Simulation summary

crystal; symmetry; method; result
ordered SrZn0.5Cd0.5C2N4; Amm2; DFT (PBEsol); "unit cell volume 479.8 Å³; number of atoms in the cell 32"
ZnGeP2; P-4m2; DFT (r2SCAN); "unit cell volume (Z = 1) 79.56 Å³; volume per atom 19.89 Å³"